| compound | space group | case | method | zero-phonon line for hole capture in charge state 0 [eV] | average phonon energy for hole capture in charge state 0 [meV] | peak photon energy emitted if hole capture by the 0 charge state is radiative [eV] |
|---|---|---|---|---|---|---|
| Ba2ZnO3 | C2/c | Eu on Ba's site, site 8f at 0.24 0.1 0.93 | r2SCAN with HSE06 band edges | 2.41 | 35 | 1.59 |